Computed values

Compound  Space group  System  Method  Remark  Result
Zn-W-O glass (cation ratio Zn:W = 80:20)  -  -  r2SCAN+rVV10  a learned potential made the glass  mean Born effective charge (BEC) on oxygen atoms -1.96 e; mean Born effective charge (BEC) on tungsten atoms 5.04 e; mean Born effective charge (BEC) on zinc atoms 2.18 e
Pnma Sr2Ge(001) on Pnma NaMgF3(010)  -  -  r2SCAN+rVV10 with HSE06 band edges  -  VBM of Sr2Ge relative to NaMgF3 7.39 eV; CBM of Sr2Ge relative to NaMgF3 -1.44 eV
Pmn21 Cu3PSe4(010) with a P63/mmc Ti(10-10) overlayer  -  -  r2SCAN+rVV10 with HSE06 band edges  this method failed a lab check: a barrier's change between two metals on one substrate  barrier height Φ_Bn 0.69 eV; barrier height Φ_Bp 0.38 eV
intermetallic Au2Be  I4/mmm, no. 139  (101)-oriented surface, half a plane of Be termination above Au  r2SCAN  -  vertical relaxation of surface beryllium (negative towards the centre of the slab) -0.43 Å
Fe0.25Mn0.75Sn2  I4/mcm, no. 140  random mixed crystal  r2SCAN  -  E_f 0.0 eV per atom
Sr2MgIr4Sb3 (strontium magnesium iridium antimonide)  P-4m2, no. 115  -  PBEsol  -  mean density of states in a window of roughly ±0.4 eV centred on E_F 0.515 states/eV per atom
LiNbO3-type manganese titanate  -  -  r2SCAN+U  -  magnitude of e²qQ/h at the Ti site 12.1 MHz; highest NQR transition frequency for Ti 2.59 MHz; electric field gradient V_zz at O -2.06 ×10²¹ V/m²; oxygen electric field gradient (EFG) asymmetry parameter 0.50; magnitude of e²qQ/h at the O site 1.27 MHz; highest NQR transition frequency for O 0.365 MHz
intermetallic WRu7  P-6m2, no. 187  -  r2SCAN  -  average linear thermal expansion coefficient at 300 K 6.1 10⁻⁶/K; mean CLTE, 300 K to 1000 K 6.5 10⁻⁶/K; fully quasi-harmonic thermal expansion coefficient at 300 K 6.3 10⁻⁶/K; electronic contribution to the CTE 0.1 10⁻⁶/K; Gruneisen constant at 300 K 2.11; thermal pressure coefficient γ_V at 300 K 6.0 MPa/K
C8H8Cl2O6  P21/c, no. 14  -  r2SCAN+rVV10  -  electric field gradient V_zz at Cl 36.4 ×10²¹ V/m²; chlorine electric field gradient (EFG) asymmetry parameter 0.18; magnitude of e²qQ/h at the Cl site 71.9 MHz; highest NQR transition frequency for Cl 36.1 MHz
Pd7InSb2P2  I4/mmm, no. 139  -  r2SCAN  -  interband imaginary permittivity ε″ at 3 eV 9.1; interband imaginary permittivity ε″ at 5 eV 4.9
Mg0.875Zn0.125Se/ZnTe0.8125Se0.1875, strained to InP (001)  -  -  HSE06+SOC  -  CBM of ZnTe0.8125Se0.1875 relative to Mg0.875Zn0.125Se 0.255 eV; VBM of Mg0.875Zn0.125Se relative to ZnTe0.8125Se0.1875 -1.665 eV; calculated band gap of Mg0.875Zn0.125Se 3.296 eV; calculated band gap of ZnTe0.8125Se0.1875 1.887 eV
SrCuCrSe3 (strontium copper chromium selenide)  Cmcm, no. 63  -  r2SCAN  -  electric field gradient V_zz at Sr 0.78 ×10²¹ V/m²; strontium electric field gradient (EFG) asymmetry parameter 0.93; magnitude of e²qQ/h at the Sr site 5.74 MHz; highest NQR transition frequency for Sr 0.886 MHz; electric field gradient V_zz at Cu 1.08 ×10²¹ V/m²; copper electric field gradient (EFG) asymmetry parameter 0.11
intermetallic Cr3Ni3Pd  Imm2, no. 44  spin-paired calculation  r2SCAN  -  E_f 0.3 eV per atom
Tl3Bi2AsTe6  C2/m, no. 12  -  r2SCAN+rVV10  -  avg. Bader vol. (Tl) 31.3 Å3; avg. Bader vol. (Bi) 27.0 Å3; avg. Bader vol. (As) 20.9 Å3; avg. Bader vol. (Te) 38.2 Å3
ZrPt2S2Te4  P3m1, no. 156  0.5 GPa  rVV10  -  lowest Γ-point phonon frequency excluding acoustic modes (imaginary reported as negative) 25.96 cm-1
Si3Ge7  R3m  -2% biaxial strain in the (0001) plane  PET-OMat-S (machine-learned potential)  -  lowest Γ-point phonon frequency excluding acoustic modes (imaginary reported as negative) 47.11 cm-1